First-principles data

Task: estimate the r²SCAN+rVV10 result for a Ge4Te3Se(001) slab in #13 (terminated by 2 Ge, with Te3Se beneath, from the bulk band edges).
Answer: surface electron affinity χ 3.96 eV

Task: estimate the PBEsol+D3(BJ) result for the (010) surface of In3Ga2AsSb4 in Cm (4.4 Å film).
Answer: surface electron affinity χ 3.60 eV

Task: estimate the r²SCAN+rVV10 result for the (101) surface of Sr4Bi2O in I4/mmm (ending in half a plane of SrO over Sr, from the bulk band edges).
Answer: surface electron affinity χ 1.39 eV

Q: What does r²SCAN+U give for a SrMoAsO6(10-10) slab in #149 (As-terminated, with 2 O beneath, from the bulk band edges)?
A: The surface electron affinity χ is 3.98 eV.